Calculated properties

- Sc3Mg2Zr [P4/mmm]: Meep, on r2SCAN dense L/S contrast of the mask 92.7 %, mask-induced best-focus difference between two pitches 14.5 nm
- SrOsIrSi2 [I-4m2]: Meep, on r2SCAN dense L/S contrast of the mask 97.2 %, mask-induced best-focus difference between two pitches 5.3 nm
- TiTaPt4Zn2 [P4/mmm]: Meep, on r2SCAN dense L/S contrast of the mask 94.1 %, mask-induced best-focus difference between two pitches 7.5 nm